First-principles data

We ran r²SCAN on Al₃WTa₂ (R3̄m) and found that its ρ_0λ along c is 13.40 10⁻¹⁶ Ω m².
We ran r²SCAN on the (113) facet of RhLaC (P4₂/mmc) and found that its surface energy is 1.36 J m⁻².
When Y₃BaK₃Te₇ (P3m1) is calculated with r²SCAN, the G is 17 GPa and the Young's modulus E is 43 GPa.
We ran r²SCAN on NiDySb₂ (P4/nmm) and found that its Fermi velocity (RMS average) is 5.18 10⁵ m/s and its ω_p,max/ω_p,min is 1.82.
When Nb substituting for Te (Nb_{Te}) in ordered AgTe₀.₅S₁.₅ (Cc) is calculated with HSE06, the (+/0) defect level above the top of the valence band is 0.96 eV, the (+/0) defect level below the bottom of the conduction band is 1.31 eV, the (0/−) defect level above the top of the valence band is 1.35 eV and the (0/−) defect level below the bottom of the conduction band is 0.92 eV.
We ran r²SCAN on CuSbSe (Pmn2₁) and found that its formation energy from the elements is -0.10 eV/atom.
When TiScSbO₆ (P3̄1c) is calculated with r²SCAN shifted to the HSE06 gap, the refractive index in the long-wavelength limit is 2.08, the electronic dielectric constant is 4.35, the refractive index at 589 nm is 2.14, the Δn (long-wavelength limit) is 0.106, the double refraction for 589 nm light is 0.113 and the constringence is 27.
When Mg2LaTaO6 (R-3) (+3% uniaxial strain along [11-20]) is calculated with PBEsol, the atomic volume is 12.9 A^3/atom.